First-principles data

[r2SCAN+rVV10 shifted to the HSE06 gap] WMoTe₂Se₂ (space group P6̄m2, No. 187): computed onset above band gap = 0.55 eV, onset of direct absorption at 10 per μm = 1.72 eV, direct absorption at 589 nm = 26 per μm, efficiency of an ideal solar cell 0.5 μm thick by direct absorption = 19.4 %
[r2SCAN+rVV10 shifted to the HSE06 gap] SrMgAsI (space group R3̄m, No. 166): computed onset above band gap = 0.71 eV, onset of direct absorption at 10 per μm = 3.59 eV, direct absorption at 589 nm = 0.00 per μm, efficiency of an ideal solar cell 0.5 μm thick by direct absorption = 2.5 %
[r2SCAN+rVV10 shifted to the HSE06 gap] K₂CeAu₂Se₄ (space group C2/m, No. 12): computed onset above band gap = 0.14 eV, onset of direct absorption at 10 per μm = 1.67 eV, direct absorption at 589 nm = 16 per μm, efficiency of an ideal solar cell 0.5 μm thick by direct absorption = 24.5 %
[r2SCAN+U+rVV10 shifted to the HSE06 gap] BiMnCl6 (space group C2): computed onset above band gap = 0.13 eV, onset of direct absorption at 10 per μm = 2.74 eV, direct absorption at 589 nm = 7.1 per μm, efficiency of an ideal solar cell 0.5 μm thick by direct absorption = 21.0 %
[r2SCAN shifted to the HSE06 gap + SOC] Ba8AuBi5 (space group I-4): computed onset above band gap = 0.14 eV, onset of direct absorption at 10 per μm = 1.08 eV, direct absorption at 589 nm = 40 per μm, efficiency of an ideal solar cell 0.5 μm thick by direct absorption = 16.9 %
[r2SCAN shifted to the HSE06 gap] Cd₇P₁₀ (space group Fdd2, No. 43): computed onset above band gap = 0.23 eV, onset of direct absorption at 10 per μm = 2.41 eV, direct absorption at 589 nm = 1.5 per μm, efficiency of an ideal solar cell 0.5 μm thick by direct absorption = 20.5 %
[r2SCAN+rVV10 shifted to the HSE06 gap] TcCl4 (space group Pbca): computed onset above band gap = 0.03 eV, onset of direct absorption at 10 per μm = 3.13 eV, direct absorption at 589 nm = 0.00 per μm, efficiency of an ideal solar cell 0.5 μm thick by direct absorption = 8.2 %
[r2SCAN+rVV10 shifted to the HSE06 gap] RbGeAs (space group R3m, No. 160): computed onset above band gap = 0.07 eV, onset of direct absorption at 10 per μm = 1.94 eV, direct absorption at 589 nm = 13 per μm, efficiency of an ideal solar cell 0.5 μm thick by direct absorption = 19.6 %
[r2SCAN shifted to the HSE06 gap] NiHf₂S₄ (space group Cm, No. 8): computed onset above band gap = 0.24 eV, onset of direct absorption at 10 per μm = 1.79 eV, direct absorption at 589 nm = 37 per μm, efficiency of an ideal solar cell 0.5 μm thick by direct absorption = 24.3 %
[r2SCAN+rVV10 shifted to the HSE06 gap] Rb₄Y₃NpS₈ (space group R3̄m, No. 166): computed onset above band gap = 0.05 eV, onset of direct absorption at 10 per μm = 4.34 eV, direct absorption at 589 nm = 3.0 per μm, efficiency of an ideal solar cell 0.5 μm thick by direct absorption = 23.5 %
[r2SCAN+rVV10 shifted to the HSE06 gap] NaLi₂SbCl₈ (space group P1̄, No. 2): computed onset above band gap = 0.08 eV, onset of direct absorption at 10 per μm = 2.61 eV, direct absorption at 589 nm = 0.00 per μm, efficiency of an ideal solar cell 0.5 μm thick by direct absorption = 11.9 %
[r2SCAN+rVV10 shifted to the HSE06 gap] Sn₂SeS₃ (space group R3̄m, No. 166): computed onset above band gap = 0.71 eV, onset of direct absorption at 10 per μm = 3.36 eV, direct absorption at 589 nm = 0.48 per μm, efficiency of an ideal solar cell 0.5 μm thick by direct absorption = 13.0 %